{"formula": "C12H20N2O6", "sg": "P-1, #2", "xc": "r2SCAN+rVV10 shifted to the HSE06 gap", "onset of direct absorption at 1 per μm [eV]": 6.23, "calculated onset above band gap [eV]": 0.08, "onset of direct absorption at 10 per μm [eV]": 6.36, "direct absorption at 589 nm [per μm]": 0.00, "efficiency of an ideal solar cell 0.5 μm thick by direct absorption [%]": 0.0}
{"formula": "C15H16IN3O5", "sg": "P-1, #2", "xc": "r2SCAN+rVV10", "nearest neighbours (H–O) [Å]": 0.97, "nearest neighbours (C–H) [Å]": 1.08, "nearest neighbours (C–O) [Å]": 1.21, "nearest neighbours (N–N) [Å]": 1.30, "nearest neighbours (C–N) [Å]": 1.35, "nearest neighbours (C–C) [Å]": 1.39}
{"formula": "Y8GeP3Se4", "sg": "R-3m, #166", "xc": "r2SCAN", "reflectance (450 nm) [%]": 27, "reflectance (550 nm) [%]": 25, "reflectance (633 nm) [%]": 25, "reflectance (650 nm) [%]": 25}
{"formula": "KAgAlF6 (potassium silver aluminum fluoride)", "sg": "C2, #5", "xc": "r2SCAN", "calculated band gap [eV]": 0.00}
{"formula": "AgLaTeSe", "sg": "P21/c, #14", "xc": "r2SCAN+rVV10", "energy of formation [eV per atom]": -1.42}
{"formula": "CaGaAlS4", "sg": "Cmcm", "xc": "B3LYP", "calculated smallest direct gap [eV]": 3.212}
{"formula": "nickel monoxide", "sg": "R-3m, #166", "xc": "PBEsol+SOC", "largest spin moment on one atom [μB]": 1.258, "largest orbital moment on one atom, in size [μB]": 0.123, "experiment": "ordered moment 2 μB (rhombohedral, for Ni, neutron diffraction)"}
{"formula": "BaEu2PdO5", "sg": "P4/mbm", "case": "at 300 K", "xc": "r2SCAN", "frequency below which heat is carried (50%) [cm-1]": 57, "frequency below which heat is carried (90%) [cm-1]": 249}
{"formula": "Zn2Al2S5", "sg": "P21", "xc": "r2SCAN", "remark": "signs depend on the cell's orientation", "electrons' part of the Pockels coefficient (r22) [pm/V]": 1.29, "electrons' part of the Pockels coefficient (r32) [pm/V]": -0.70, "electrons' part of the Pockels coefficient (r12) [pm/V]": -0.65, "electrons' part of the Pockels coefficient (r43) [pm/V]": -0.69, "electrons' part of the Pockels coefficient (r61) [pm/V]": -0.64, "electrons' part of the Pockels coefficient (r41) [pm/V]": -0.02}
{"formula": "Ac3O4I", "sg": "P4/mmm, #123", "xc": "r2SCAN", "rms displacement along one axis at 298 K (Ac) [Å]": 0.079, "rms displacement along one axis at 298 K (O) [Å]": 0.095, "rms displacement along one axis at 298 K (I) [Å]": 0.145}
{"formula": "Ca2PF", "sg": "Pmmn, #59", "case": "under biaxial strain of +1% in the (001) plane", "xc": "HSE06", "calculated band gap [eV]": 1.97}
{"formula": "La2Te (lanthanum telluride)", "sg": "R-3m, #166", "xc": "r2SCAN", "volume [Å³ per atom]": 38.8}
{"formula": "α-ruthenium tetraphosphide", "case": "calculated at 600 K", "xc": "r2SCAN", "cubic forces at classical thermal displacements percent of harmonic": 17, "four phonon percent of heat carrying phonons scattering": 7, "tunnelling percent of conductivity": 2}
{"formula": "Tl3V2Br9 (thallium vanadium bromide)", "sg": "P63/mmc, #194", "xc": "r2SCAN+U+rVV10", "energy above hull [meV/atom]": 0.0, "density [g/cm³]": 5.76, "formation energy with spin-orbit coupling [eV/atom]": -0.975}
{"formula": "ThFe4As12 (thorium iron arsenide)", "sg": "Im-3, #204", "xc": "r2SCAN", "band centre from the valence band top (filled shells, As 4s) [eV]": -11.03, "electrons per atom (filled shells, As 4p)": 3.3, "band centre from the valence band top (filled shells, As 4p) [eV]": -3.62}
{"formula": "LaMg6Ge2 (lanthanum magnesium germanide)", "sg": "P4/mmm, #123", "xc": "r2SCAN", "nearest neighbours (Ge–Ge) [Å]": 2.53, "nearest neighbours (Mg–Ge) [Å]": 2.75, "nearest neighbours (Mg–Mg) [Å]": 3.09, "nearest neighbours (La–Ge) [Å]": 3.34}
{"formula": "TiGe3N5", "sg": "R3m, #160", "xc": "r2SCAN", "density [g/cm³]": 5.65, "energy above competing phases [meV/atom]": 206, "cohesive energy [eV/atom]": 4.83, "states at Fermi level [per eV per atom]": 0.13}
{"formula": "Fe8Al2Si (iron aluminum silicide)", "sg": "R-3m, #166", "xc": "r2SCAN, with independent particles", "film's extinction coefficient k at 193 nm": 1.75, "film's refractive index n at 193 nm": 1.84, "thickness for an optical density of 3 at 193 nm [nm]": 61}
{"formula": "zinc-blende cadmium(II) telluride", "case": "Cl_Te–Ag_Cd pair", "xc": "HSE06", "net spin moment (charge 0) [μB]": 0}
{"formula": "C8H9NTe", "sg": "P-1, #2", "xc": "evGW0@r2SCAN", "calculated smallest direct gap [eV]": 3.956}
{"formula": "Ti3NbAl2C2 (titanium niobium aluminum carbide)", "sg": "P3m1, #156", "case": "point defect Nb_Ti× (site 3 of 3), simulation box of 32 atoms", "xc": "PBEsol", "density of states within about 0.4 eV of the Fermi level [states/eV per atom]": 0.357}
{"formula": "zinc-blende cadmium(II) sulfide", "sg": "F-43m, #216", "case": "point defect Mo_i", "xc": "HSE06", "remark": "further charges may be stable", "relaxation energy (electron capture at charge +3) [eV]": 0.54, "emission width at 300 K (electron capture at charge +3) [eV]": 0.41}
{"formula": "Zn2FeNpO6 (zinc iron neptunium oxide)", "sg": "P-1, #2", "xc": "r2SCAN+U", "net moment [μB per atom]": 0.50}
{"formula": "aluminium tetraoxycarbide", "sg": "Cmc21, #36", "case": "point defect Va_Al, Wyckoff position 8b at (0.23, 0.34, 0.79), most favourable chemical potential limit for the defect", "xc": "r2SCAN with HSE06 band edges", "remark": "further charges may be stable", "formation energy with Fermi level at valence band top (charge +3) [eV]": 4.72, "formation energy with Fermi level at valence band top (charge +2) [eV]": 5.45, "formation energy with Fermi level at valence band top (charge +1) [eV]": 6.61, "formation energy with Fermi level at valence band top (charge 0) [eV]": 9.25, "formation energy with Fermi level at valence band top (charge -1) [eV]": 11.07, "formation energy with Fermi level at valence band top (charge -2) [eV]": 13.43}